DFT results

Formula & Symmetry & Case & Method & Result \\
\hline
β-RuP$_{4}$(11$\bar{2}$) surface & - & P-terminated, with P, 2 P, P, P and 3 Ru beneath, from the bulk band edges & r2SCAN meta-GGA & surface electron affinity 4.43 eV \\
SnGe$_{2}$SeTe$_{2}$(010) surface & Cm & 8.3-Å-thick slab & HSE06 hybrid DFT & surface electron affinity 4.04 eV \\
BaRh$_{2}$F$_{12}$ & P$\bar{1}$ & two-dimensional crystal, 1L & HSE06+D3(BJ) & surface electron affinity 8.33 eV \\
InAl$_{3}$Sb$_{4}$(11$\bar{2}$0) surface & R3m & 4.4-Å-thick slab & DFT (PBEsol) & surface electron affinity 3.76 eV \\
MnPt$_{2}$Se$_{6}$ & - & two-dimensional crystal & r2SCAN+rVV10 & electron affinity 4.88 eV \\
PtIn6Ga2O8 & Fm-3m & (111) surface, ending in 3 O over In3Ga, from the bulk band edges & HSE06 hybrid DFT & surface electron affinity 4.14 eV \\
K$_{2}$CuNbS$_{4}$(010) surface & Fddd & terminated by 2 S, with K$_{2}$CuNb beneath, from the bulk band edges & r2SCAN+rVV10 & surface electron affinity 3.32 eV \\
HgCdS$_{2}$(01$\bar{1}$8) surface & R3m & terminated by CdS (out of HgCdS$_{2}$), with HgCdS$_{2}$ beneath, from the bulk band edges & r2SCAN+rVV10 & surface electron affinity 5.69 eV \\
Nb$_{2}$S$_{9}$(1$\bar{1}$0) surface & P$\bar{1}$ & S-terminated, with S and 2 S beneath, from the bulk band edges & HSE06 hybrid DFT & surface electron affinity 3.44 eV \\
KTeOF3 & P21 & (20-1) surface, ending in half a plane of F over K, Te, half a plane of F and O2F2, from the bulk band edges & r2SCAN meta-GGA & surface electron affinity 2.30 eV \\
Cr$_{2}$(CN$_{2}$)$_{3}$(01$\bar{1}$2) surface & R$\bar{3}$c & N-terminated, with C beneath, from the bulk band edges & HSE06 hybrid DFT & surface electron affinity 4.01 eV \\
Ce$_{2}$O$_{2}$Te(001) surface & I4/mmm & terminated by a half layer of Te, with Ce beneath, from the bulk band edges & r2SCAN meta-GGA & surface electron affinity 4.44 eV \\